Calculated properties

With r2SCAN+U shifted to the HSE06 gap, we obtain for NaSr3MoO6 in C2/c a refractive index at 45° from [001] at a wavelength of 589 nm of 1.71, a refractive index along the b axis at 589 nm of 1.90 and a real part of the refractive index at 589 nm with the electric field 44° off the a axis of 2.03.
Calculations on Li₂UF₅ in Pmmn with r2SCAN+U shifted to the HSE06 gap yield a n (E ∥ a, λ = 589 nm) of 1.63, a refractive index along the b axis at 589 nm of 1.56 and a real part of the refractive index for E ∥ c at 589 nm of 1.55.
With r2SCAN+rVV10 shifted to the HSE06 gap, we obtain for beta-Hg₂MoO₄ a real part of the refractive index at 589 nm with the electric field 50° off the a axis of 2.28, a refractive index along the b axis at 589 nm of 2.54 and a refractive index at 39° from [001] at a wavelength of 589 nm of 2.56.
Calculations on BaMg₂(AsO₄)₂ in R3̄ with r2SCAN shifted to the HSE06 gap yield an ordinary refractive index at 589 nm of 1.74 and a real part of the refractive index for E ∥ c at 589 nm of 1.73.
With r2SCAN+U shifted to the HSE06 gap, we obtain for alpha-FeSO₄ a n (E ∥ a, λ = 589 nm) of 1.73, a refractive index along the b axis at 589 nm of 1.72 and a real part of the refractive index for E ∥ c at 589 nm of 1.71.
With r2SCAN shifted to the HSE06 gap, we obtain for Ag₂AuAlF₆ in C2/m a RI (589 nm, ⊥ bc plane) of 1.77, a refractive index along the b axis at 589 nm of 1.85 and a real part of the refractive index for E ∥ c at 589 nm of 2.12.
With r2SCAN+rVV10 shifted to the HSE06 gap, we obtain for C₁₀H₂F₄O₂S in P1̄ a refractive index at 589 nm for light polarized at 34° to b of 1.49, a real part of the refractive index at 589 nm with the electric field 35° off the a axis of 1.91 and a refractive index at 42° from [001] at a wavelength of 589 nm of 2.09.
With r2SCAN shifted to the HSE06 gap with spin–orbit coupling, we obtain for SrHAt in P4/nmm an ordinary refractive index at 589 nm of 2.28 and a real part of the refractive index for E ∥ c at 589 nm of 2.31.
Calculations on triclinic perovskite BiNiO₃ with r2SCAN+U shifted to the HSE06 gap yield a real part of the refractive index at 589 nm with the electric field 17° off the a axis of 2.97, a refractive index at 13° from [001] at a wavelength of 589 nm of 3.26 and a refractive index at 589 nm for light polarized at 17° to b of 3.43.
With r2SCAN shifted to the HSE06 gap, we obtain for Ga5As3S3 in Pmm2 a n (E ∥ a, λ = 589 nm) of 3.10, a refractive index along the b axis at 589 nm of 3.08 and a real part of the refractive index for E ∥ c at 589 nm of 3.11.
With r2SCAN shifted to the HSE06 gap, we obtain for Sr₂(CN₂)F₂ in P3̄m1 an ordinary refractive index at 589 nm of 1.55 and a real part of the refractive index for E ∥ c at 589 nm of 1.87.
Calculations on Ba₃CaPdO₆ in R3̄c with r2SCAN shifted to the HSE06 gap yield an ordinary refractive index at 589 nm of 2.21 and a real part of the refractive index for E ∥ c at 589 nm of 2.29.